DFT results

Task: estimate the r²SCAN result for SrCu₂Zn in R3̄m, No. 166.
Answer: absolute value of the nuclear quadrupole coupling constant of copper 32.9 MHz, highest zero-field quadrupole resonance frequency of the Cu nuclei 16.4 MHz, zz component of the Zn electric-field-gradient tensor in its principal axis system 8.21 ×10²¹ V/m², Zn quadrupolar asymmetry parameter ηQ 0.00, absolute value of the nuclear quadrupole coupling constant of zinc 24.2 MHz and highest zero-field quadrupole resonance frequency of the Zn nuclei 7.27 MHz

Task: estimate the r²SCAN result for BaLaRh₂N₂ in P4̄m2, No. 115.
Answer: absolute value of the nuclear quadrupole coupling constant of nitrogen 1.52 MHz and highest zero-field quadrupole resonance frequency of the N nuclei 1.23 MHz

Task: estimate the r²SCAN result for V₃Zn₃Al in P6₃/m, No. 176.
Answer: absolute value of the nuclear quadrupole coupling constant of zinc 12.1 MHz, highest zero-field quadrupole resonance frequency of the Zn nuclei 3.60 MHz, zz component of the Al electric-field-gradient tensor in its principal axis system -2.53 ×10²¹ V/m², Al quadrupolar asymmetry parameter ηQ 0.27, absolute value of the nuclear quadrupole coupling constant of aluminum 8.97 MHz and highest zero-field quadrupole resonance frequency of the Al nuclei 2.65 MHz

Q: What does r²SCAN give for Sr₂Pt₇AlAs₃ in I4̄m2, No. 119?
A: The absolute value of the nuclear quadrupole coupling constant of aluminum is 1.67 MHz and the highest zero-field quadrupole resonance frequency of the Al nuclei is 0.500 MHz.

Task: estimate the r²SCAN result for RbPdIO₆ in P312, No. 149.
Answer: absolute value of the nuclear quadrupole coupling constant of iodine 94.1 MHz, highest zero-field quadrupole resonance frequency of the I nuclei 28.2 MHz, zz component of the O electric-field-gradient tensor in its principal axis system -14.6 ×10²¹ V/m², O quadrupolar asymmetry parameter ηQ 0.69, absolute value of the nuclear quadrupole coupling constant of oxygen 9.07 MHz and highest zero-field quadrupole resonance frequency of the O nuclei 2.53 MHz

Task: estimate the r²SCAN result for LaAuIn in P6̄2m, No. 189.
Answer: absolute value of the nuclear quadrupole coupling constant of indium 109 MHz and highest zero-field quadrupole resonance frequency of the In nuclei 18.1 MHz

Task: estimate the r²SCAN+rVV10 result for Cs₂PbAs₂S₆ in P3̄m1, No. 164.
Answer: absolute value of the nuclear quadrupole coupling constant of sulfur 26.9 MHz and highest zero-field quadrupole resonance frequency of the S nuclei 15.1 MHz

Q: What does r²SCAN give for Sr3AuAl3Si2 in P-62m?
A: The absolute value of the nuclear quadrupole coupling constant of aluminum is 4.18 MHz, the highest zero-field quadrupole resonance frequency of the Al nuclei is 1.24 MHz, the zz component of the Si electric-field-gradient tensor in its principal axis system is -6.15 ×10²¹ V/m² and the Si quadrupolar asymmetry parameter ηQ is 0.00.

Q: What does r²SCAN give for La₃Mg₂Pt₂AuIn in Amm2, No. 38?
A: The absolute value of the nuclear quadrupole coupling constant of indium is 55.5 MHz and the highest zero-field quadrupole resonance frequency of the In nuclei is 8.74 MHz.

Task: estimate the r²SCAN result for PrPdSb in P6₃/mmc, No. 194.
Answer: absolute value of the nuclear quadrupole coupling constant of antimony 103 MHz and highest zero-field quadrupole resonance frequency of the Sb nuclei 31.0 MHz

Task: estimate the r²SCAN result for Sr₃Al₂ZrO₉ in P3̄m1, No. 164.
Answer: absolute value of the nuclear quadrupole coupling constant of zirconium 11.2 MHz and highest zero-field quadrupole resonance frequency of the Zr nuclei 3.37 MHz

Task: estimate the r²SCAN result for CuInSeS in R3m, No. 160.
Answer: absolute value of the nuclear quadrupole coupling constant of indium 190 MHz, highest zero-field quadrupole resonance frequency of the In nuclei 31.6 MHz, zz component of the Se electric-field-gradient tensor in its principal axis system 24.5 ×10²¹ V/m², Se quadrupolar asymmetry parameter ηQ 0.00, zz component of the S electric-field-gradient tensor in its principal axis system -4.22 ×10²¹ V/m² and S quadrupolar asymmetry parameter ηQ 0.00